Computed values

formula & space group & theory & electrons' distance to the next band at their edge [eV] & holes' least distance to the next band, among the states near their edge [eV] & hole mass in the lightest direction [mₑ] & hole mass in the heaviest direction [mₑ] & distance from the holes' edge to the other spin's [eV] & holes' distance to the next band at their edge [eV] \\
\hline
Ga2Si2O7 & P21/c, No. 14 & r2SCAN+rVV10 & 2.12 & 0.00 & 4.49 & 11.11 & 0.00 & 0.02 \\